Computed values

Na3CeSm2S6 in C2/m, no. 12 by DFT-r2SCAN -> CBM effective mass 0.73 mₑ
CrSnF5 in Immm by r²SCAN+U -> CBM effective mass 1.60 mₑ
PbInBr2F in Pmmn, no. 59 by r²SCAN+rVV10 -> CBM effective mass 0.47 mₑ
Rb3As2Cl9 in P-3m1, no. 164 by r²SCAN+rVV10 -> CBM effective mass 0.54 mₑ
ordered ZrI1.5Br1.5 in P-62m, no. 189 by r²SCAN+rVV10 -> CBM effective mass 1.40 mₑ
Ag2MgSnSe4 in I-4, no. 82 by r²SCAN+rVV10 -> CBM effective mass 0.13 mₑ
Zn2IrBr8 in C2/m, no. 12 by r²SCAN+rVV10 -> CBM effective mass 6.30 mₑ
CaMgGeSiN4 in P1, no. 1, SL with (m, n) = (2, 2) by DFT-PBEsol -> CBM effective mass 0.30 mₑ
RaSn2Cl6 in C2/m, no. 12 by r²SCAN+rVV10 -> CBM effective mass 0.62 mₑ
B5AlN4P2 in R3, no. 146, biaxially strained by +0.5% in the (0001) plane by DFT-r2SCAN -> CBM effective mass 0.70 mₑ
FrAgCu2Te2 in C2/m by TASK -> CBM effective mass 0.46 mₑ
AgCN in R3m, +1% biaxial strain in the (11-20) plane, other dimensions held by r²SCAN+D3(BJ) (remark: doubtful: it relaxed to a cell whose proportions differ from the given one's by over 8%) -> CBM effective mass 0.61 mₑ